Computed values

Compound	Space group	Functional	Result
Ru7Ge	Cmmm	r²SCAN	unit cell volume 219.2 Å³; number of atoms in the cell 16; volume per atom 13.70 Å³
trigonal Al3InSc2N6	P31m	optB88-vdW	volume of the unit cell 154.5 Å³; number of formula units Z 1